DFT results

## Zn4TeSe3 (space group R3m)
r2SCAN+rVV10 shifted to the HSE06 gap results
calculated absorption threshold measured from the band-gap energy: 0.68 eV
optical absorption edge at 10 μm⁻¹ (direct transitions only): 3.58 eV
coefficient of direct absorption for 589 nm light: 0.69 per μm
η_max of an ideal 0.5 μm thick solar cell (direct transitions only): 18.7 %

## Rb2ErPuTe4 (space group P2/m)
r2SCAN+rVV10 shifted to the HSE06 gap results
remark: 4f levels left out
calculated absorption threshold measured from the band-gap energy: 0.22 eV
optical absorption edge at 10 μm⁻¹ (direct transitions only): 3.13 eV
coefficient of direct absorption for 589 nm light: 0.40 per μm
η_max of an ideal 0.5 μm thick solar cell (direct transitions only): 14.8 %

## Sr2RhTeO6 (space group C2/m)
r2SCAN shifted to the HSE06 gap results
calculated absorption threshold measured from the band-gap energy: 0.50 eV
optical absorption edge at 10 μm⁻¹ (direct transitions only): 3.25 eV
coefficient of direct absorption for 589 nm light: 0.00 per μm
η_max of an ideal 0.5 μm thick solar cell (direct transitions only): 7.9 %

## Rb3AgSi4 (space group Pmmn)
r2SCAN shifted to the HSE06 gap results
calculated absorption threshold measured from the band-gap energy: 0.22 eV
optical absorption edge at 10 μm⁻¹ (direct transitions only): 2.06 eV
η_max of an ideal 0.5 μm thick solar cell (direct transitions only): 20.6 %

## Cu6Zn3As4S12 (space group P1)
r2SCAN shifted to the HSE06 gap results
calculated absorption threshold measured from the band-gap energy: 0.04 eV
optical absorption edge at 10 μm⁻¹ (direct transitions only): 2.03 eV
coefficient of direct absorption for 589 nm light: 9.5 per μm
η_max of an ideal 0.5 μm thick solar cell (direct transitions only): 27.1 %

## CsCu2Sc3Te6 (space group C2/m)
r2SCAN+rVV10 shifted to the HSE06 gap results
calculated absorption threshold measured from the band-gap energy: 0.52 eV
optical absorption edge at 10 μm⁻¹ (direct transitions only): 1.78 eV
coefficient of direct absorption for 589 nm light: 25 per μm
η_max of an ideal 0.5 μm thick solar cell (direct transitions only): 13.6 %

## RbCdPdBr6 (space group C2)
r2SCAN+rVV10 shifted to the HSE06 gap results
calculated absorption threshold measured from the band-gap energy: 0.05 eV
optical absorption edge at 10 μm⁻¹ (direct transitions only): 2.55 eV
coefficient of direct absorption for 589 nm light: 0.027 per μm
η_max of an ideal 0.5 μm thick solar cell (direct transitions only): 17.2 %

## LiAcPuO6 (space group P312)
r2SCAN shifted to the HSE06 gap+SOC results
calculated absorption threshold measured from the band-gap energy: 0.02 eV
optical absorption edge at 10 μm⁻¹ (direct transitions only): 1.96 eV
coefficient of direct absorption for 589 nm light: 13 per μm
η_max of an ideal 0.5 μm thick solar cell (direct transitions only): 24.5 %

## C18H12ClN2O2Rh (space group P-1)
r2SCAN+rVV10 shifted to the HSE06 gap results
calculated absorption threshold measured from the band-gap energy: 0.02 eV
optical absorption edge at 10 μm⁻¹ (direct transitions only): 2.72 eV
coefficient of direct absorption for 589 nm light: 0.00 per μm
η_max of an ideal 0.5 μm thick solar cell (direct transitions only): 8.4 %

## LiFe2F6 (space group P42/mnm)
r2SCAN+U shifted to the HSE06 gap results
calculated absorption threshold measured from the band-gap energy: 0.02 eV
optical absorption edge at 10 μm⁻¹ (direct transitions only): 0.90 eV
coefficient of direct absorption for 589 nm light: 0.00 per μm

## Ba4Bi2O (space group P2_1/m)
r2SCAN shifted to the HSE06 gap+SOC results
calculated absorption threshold measured from the band-gap energy: 0.18 eV
optical absorption edge at 10 μm⁻¹ (direct transitions only): 1.45 eV
coefficient of direct absorption for 589 nm light: 32 per μm
η_max of an ideal 0.5 μm thick solar cell (direct transitions only): 20.2 %

## GeTe2 (space group I-42d)
r2SCAN shifted to the HSE06 gap+SOC results
calculated absorption threshold measured from the band-gap energy: 0.91 eV
optical absorption edge at 10 μm⁻¹ (direct transitions only): 1.71 eV
coefficient of direct absorption for 589 nm light: 32 per μm
η_max of an ideal 0.5 μm thick solar cell (direct transitions only): 9.0 %

## brannerite-type MnV2O6 (space group C2/m)
r2SCAN+U shifted to the HSE06 gap results
calculated absorption threshold measured from the band-gap energy: 0.17 eV
optical absorption edge at 10 μm⁻¹ (direct transitions only): 2.87 eV
coefficient of direct absorption for 589 nm light: 0.00 per μm
η_max of an ideal 0.5 μm thick solar cell (direct transitions only): 13.8 %

## Pd2GeO6 (space group Pnnm)
r2SCAN shifted to the HSE06 gap results
calculated absorption threshold measured from the band-gap energy: 0.24 eV
optical absorption edge at 10 μm⁻¹ (direct transitions only): 2.43 eV
coefficient of direct absorption for 589 nm light: 2.7 per μm
η_max of an ideal 0.5 μm thick solar cell (direct transitions only): 18.9 %

## CeS3 (space group P2_1/m)
r2SCAN+rVV10 shifted to the HSE06 gap results
calculated absorption threshold measured from the band-gap energy: 0.05 eV
optical absorption edge at 10 μm⁻¹ (direct transitions only): 1.92 eV
coefficient of direct absorption for 589 nm light: 17 per μm
η_max of an ideal 0.5 μm thick solar cell (direct transitions only): 26.7 %

## AlSe (space group R3m)
r2SCAN+rVV10 shifted to the HSE06 gap results
calculated absorption threshold measured from the band-gap energy: 1.21 eV
optical absorption edge at 10 μm⁻¹ (direct transitions only): 3.33 eV
coefficient of direct absorption for 589 nm light: 0.00 per μm
η_max of an ideal 0.5 μm thick solar cell (direct transitions only): 2.4 %

## rhombohedral SbI3
r2SCAN+rVV10 shifted to the HSE06 gap results
calculated absorption threshold measured from the band-gap energy: 0.01 eV
optical absorption edge at 10 μm⁻¹ (direct transitions only): 2.68 eV
coefficient of direct absorption for 589 nm light: 0.00 per μm
η_max of an ideal 0.5 μm thick solar cell (direct transitions only): 10.2 %

## SrGaGeH (space group P3m1)
r2SCAN shifted to the HSE06 gap results
calculated absorption threshold measured from the band-gap energy: 0.33 eV
optical absorption edge at 10 μm⁻¹ (direct transitions only): 1.94 eV
coefficient of direct absorption for 589 nm light: 17 per μm
η_max of an ideal 0.5 μm thick solar cell (direct transitions only): 22.8 %

## Ba2FeOsO6 (space group R-3m)
r2SCAN+U shifted to the HSE06 gap results
calculated absorption threshold measured from the band-gap energy: 0.42 eV
optical absorption edge at 10 μm⁻¹ (direct transitions only): 2.70 eV
coefficient of direct absorption for 589 nm light: 0.00 per μm
η_max of an ideal 0.5 μm thick solar cell (direct transitions only): 8.1 %

## Na3NpV2S6 (space group C2/m)
r2SCAN shifted to the HSE06 gap results
calculated absorption threshold measured from the band-gap energy: 0.07 eV
optical absorption edge at 10 μm⁻¹ (direct transitions only): 1.00 eV
coefficient of direct absorption for 589 nm light: 8.2 per μm
η_max of an ideal 0.5 μm thick solar cell (direct transitions only): 25.7 %

## LaPtCl (space group R-3m)
r2SCAN+rVV10 shifted to the HSE06 gap results
calculated absorption threshold measured from the band-gap energy: 0.37 eV
optical absorption edge at 10 μm⁻¹ (direct transitions only): 1.78 eV
coefficient of direct absorption for 589 nm light: 45 per μm
η_max of an ideal 0.5 μm thick solar cell (direct transitions only): 20.6 %

## Ti7Cl16 (space group P21/c)
r2SCAN+U shifted to the HSE06 gap results
calculated absorption threshold measured from the band-gap energy: 0.20 eV
optical absorption edge at 10 μm⁻¹ (direct transitions only): 1.28 eV
coefficient of direct absorption for 589 nm light: 0.94 per μm
η_max of an ideal 0.5 μm thick solar cell (direct transitions only): 21.8 %

## BiMnBr5 (space group C2/c)
r2SCAN+U+rVV10 shifted to the HSE06 gap results
calculated absorption threshold measured from the band-gap energy: 0.00 eV
optical absorption edge at 10 μm⁻¹ (direct transitions only): 2.79 eV
coefficient of direct absorption for 589 nm light: 0.00 per μm
η_max of an ideal 0.5 μm thick solar cell (direct transitions only): 9.9 %

## Tl2BiP2S7 (space group C2/c)
r2SCAN shifted to the HSE06 gap+SOC results
calculated absorption threshold measured from the band-gap energy: 0.08 eV
optical absorption edge at 10 μm⁻¹ (direct transitions only): 2.62 eV
coefficient of direct absorption for 589 nm light: 0.00 per μm
η_max of an ideal 0.5 μm thick solar cell (direct transitions only): 14.7 %

## KPaPd2Sb2 (space group P-3m1)
r2SCAN shifted to the HSE06 gap+SOC results
calculated absorption threshold measured from the band-gap energy: 0.15 eV
optical absorption edge at 10 μm⁻¹ (direct transitions only): 0.92 eV
coefficient of direct absorption for 589 nm light: 39 per μm
η_max of an ideal 0.5 μm thick solar cell (direct transitions only): 17.0 %

## Li2TlAsS4 (space group I-42m)
r2SCAN shifted to the HSE06 gap results
calculated absorption threshold measured from the band-gap energy: 0.21 eV
optical absorption edge at 10 μm⁻¹ (direct transitions only): 3.75 eV
coefficient of direct absorption for 589 nm light: 0.00 per μm
η_max of an ideal 0.5 μm thick solar cell (direct transitions only): 11.9 %

## Rb3Pb2Br5Cl2 (space group I4/mmm)
r2SCAN shifted to the HSE06 gap+SOC results
calculated absorption threshold measured from the band-gap energy: 0.00 eV
optical absorption edge at 10 μm⁻¹ (direct transitions only): 2.98 eV
coefficient of direct absorption for 589 nm light: 2.9 per μm
η_max of an ideal 0.5 μm thick solar cell (direct transitions only): 28.5 %

## Li2PmSmSe4 (space group P2/m)
r2SCAN shifted to the HSE06 gap results
remark: 4f levels left out
calculated absorption threshold measured from the band-gap energy: 0.98 eV
optical absorption edge at 10 μm⁻¹ (direct transitions only): 3.22 eV
coefficient of direct absorption for 589 nm light: 0.00 per μm
η_max of an ideal 0.5 μm thick solar cell (direct transitions only): 2.1 %

## BiTeCl (space group P3m1)
r2SCAN+rVV10 shifted to the HSE06 gap results
calculated absorption threshold measured from the band-gap energy: 0.28 eV
optical absorption edge at 10 μm⁻¹ (direct transitions only): 2.56 eV
coefficient of direct absorption for 589 nm light: 0.84 per μm
η_max of an ideal 0.5 μm thick solar cell (direct transitions only): 18.6 %

## BaMgBiF (space group P4/nmm)
r2SCAN+rVV10 shifted to the HSE06 gap results
calculated absorption threshold measured from the band-gap energy: 0.76 eV
optical absorption edge at 10 μm⁻¹ (direct transitions only): 2.81 eV
coefficient of direct absorption for 589 nm light: 0.057 per μm
η_max of an ideal 0.5 μm thick solar cell (direct transitions only): 11.0 %

## Bi2MoO6 (space group Pbca)
r2SCAN shifted to the HSE06 gap results
calculated absorption threshold measured from the band-gap energy: 0.54 eV
optical absorption edge at 10 μm⁻¹ (direct transitions only): 2.90 eV
coefficient of direct absorption for 589 nm light: 2.8 per μm
η_max of an ideal 0.5 μm thick solar cell (direct transitions only): 19.7 %

## Tl2LaYS4 (space group P2/m)
r2SCAN+rVV10 shifted to the HSE06 gap results
calculated absorption threshold measured from the band-gap energy: 0.94 eV
optical absorption edge at 10 μm⁻¹ (direct transitions only): 3.76 eV
coefficient of direct absorption for 589 nm light: 0.00 per μm
η_max of an ideal 0.5 μm thick solar cell (direct transitions only): 2.9 %